Calculated properties

r²SCAN+U run on rhombohedral CeK2CsF6 (R3) finished: E above hull = 46 meV per atom, volumetric mass density = 3.45 g/cm^3